r2SCAN+rVV10 gives monoclinic C₁₀H₁₀Cl₂CuN₂ in P2₁/c, No. 14 a volume of 11 Å³ per atom.